First-principles data

SrMgAg2In2 [P-3m1], +3% shear strain between [1-100] and [0001] | LDA (VWN) | density of states within about 0.2 eV of the Fermi level 0.430 states/eV per atom
InGaPSb [Pmmm], on the lattice of InGaAsSb | HSE06 | density of states within about 0.2 eV of the Fermi level 0.405 states/eV per atom | mean Fermi velocity 8.409 10⁵ m/s
CoRbSe2 [I-4m2] | PBEsol+SOC | density of states within about 0.2 eV of the Fermi level 0.911 states/eV per atom
Al5Se8 (001) surface [F-43m], 15.6 Å thick film | TM | density of states within about 0.2 eV of the Fermi level 0.334 states/eV per atom
AgCu3 [Pmmn], in the Cu3In lattice | BEEF-vdW | density of states within about 0.2 eV of the Fermi level 0.330 states/eV per atom
GaLi8 [I4/mmm] | PBEsol (remark: doubtful) | density of states within about 0.2 eV of the Fermi level 0.399 states/eV per atom
VMo [Cmmm] | HISS | density of states within about 0.2 eV of the Fermi level 0.670 states/eV per atom | mean Fermi velocity 6.392 10⁵ m/s
GaPd5Zr [P4/mmm], -1% [001] uniaxial strain | r²SCAN+SOC | density of states within about 0.2 eV of the Fermi level 0.163 states/eV per atom | energy relative to the unstrained cell 0.481 meV/atom | uniaxial stress, positive in tension -1.225 GPa
SnPdMg4 [I422] | LDA | density of states within about 0.2 eV of the Fermi level 0.437 states/eV per atom
CaPdAuAg [I-4m2] | HSE06 | density of states within about 0.2 eV of the Fermi level 0.221 states/eV per atom | mean Fermi velocity 10.43 10⁵ m/s
Y2C [Cmcm] | HSE06 | density of states within about 0.2 eV of the Fermi level 0.458 states/eV per atom
Ag2SrSbAs (100) surface [P4/nmm], 6.9 Å thick film | r2SCAN (remark: doubtful) | density of states within about 0.2 eV of the Fermi level 0.501 states/eV per atom
Ni2NpGe2 [I4/mmm] | PBEsol+SOC (remark: not the ground state) | density of states within about 0.2 eV of the Fermi level 1.708 states/eV per atom | largest spin moment on one atom 3.071 μB | largest orbital moment on one atom, in size 3.370 μB
Zn6NiIr [Pmm2] | PBEsol | density of states within about 0.2 eV of the Fermi level 0.336 states/eV per atom | shear modulus (Hill average) 51.82 GPa | Young's modulus (Hill average) 139.1 GPa | Poisson's ratio (Hill average) 0.342 | longitudinal speed of sound in a polycrystal 4.590 km/s | transverse speed of sound in a polycrystal 2.248 km/s
HfNiSi3 [P2/m] | r2SCAN | density of states within about 0.2 eV of the Fermi level 0.170 states/eV per atom
SrIrNiZn, (11-20) film, about 8 Å thick | HSE06 | density of states within about 0.2 eV of the Fermi level 0.440 states/eV per atom
WTa5 (110) surface [P4/mmm], 9.2 Å thick film | r²SCAN+SOC (remark: doubtful) | density of states within about 0.2 eV of the Fermi level 0.957 states/eV per atom
InAg2AuLa4 [R-3m] | optB88-vdW | density of states within about 0.2 eV of the Fermi level 0.993 states/eV per atom
Ni2HfSb [Fm-3m] | vdW-DF-C09 | density of states within about 0.2 eV of the Fermi level 0.348 states/eV per atom | mean Fermi velocity 6.427 10⁵ m/s
Ti3MoAl2 [P-3m1], +1.5% uniaxial strain along [0001] | PBEsol (remark: doubtful: the average over energy may be far from the value at the Fermi level itself, and can even change the other way) | density of states within about 0.2 eV of the Fermi level 0.464 states/eV per atom
AlIr2Mo (110) surface [P4/mmm], 6.0 Å thick film | HSE06 | density of states within about 0.2 eV of the Fermi level 0.685 states/eV per atom
Rh2YAs2 (100) surface [P4/nmm], 8.3 Å thick film | PBEsol | density of states within about 0.2 eV of the Fermi level 0.570 states/eV per atom
GaHf4GeC2 [P-6m2] | r2SCAN | density of states within about 0.2 eV of the Fermi level 0.322 states/eV per atom | shear modulus (Hill average) 109.6 GPa | Young's modulus (Hill average) 267.1 GPa | elastic constant C11 304.7 GPa | elastic constant C12 78.57 GPa | elastic constant C13 92.47 GPa
Al5Co2Ta [I4/mmm] | PBEsol | density of states within about 0.2 eV of the Fermi level 0.210 states/eV per atom | shear modulus (Hill average) 109.2 GPa | Young's modulus (Hill average) 265.9 GPa | elastic constant C11 296.6 GPa | elastic constant C12 85.07 GPa | elastic constant C13 98.29 GPa
Au2Ti2C [R-3m] | r2SCAN | density of states within about 0.2 eV of the Fermi level 0.420 states/eV per atom | shear modulus (Hill average) 63.60 GPa | Young's modulus (Hill average) 168.0 GPa | elastic constant C11 240.9 GPa | elastic constant C12 104.0 GPa | elastic constant C13 112.2 GPa
Cr4Ga [I4/m], (101) surface, 7.9 Å film | r2SCAN | density of states within about 0.2 eV of the Fermi level 0.681 states/eV per atom
CsCl-type MoTa | PBEsol+SOC | density of states within about 0.2 eV of the Fermi level 0.563 states/eV per atom
Ge2Sn [Imm2] | LAK | density of states within about 0.2 eV of the Fermi level 0.005 states/eV per atom
Zn3CuIr2 [Cmmm] | SCAN | density of states within about 0.2 eV of the Fermi level 0.203 states/eV per atom
V2MoTe6 [C2/m], +1.5% uniaxial strain along [100] | HSE06+D3(BJ) | density of states within about 0.2 eV of the Fermi level 0.232 states/eV per atom
AlBPSb [Pm], -3% (001) biaxial strain | SCAN | density of states within about 0.2 eV of the Fermi level 0.168 states/eV per atom | energy relative to the unstrained cell 16.29 meV/atom | mean in-plane stress, positive in tension -4.311 GPa
PtTiS2Se2 [P3m1] | LDA | density of states within about 0.2 eV of the Fermi level 0.214 states/eV per atom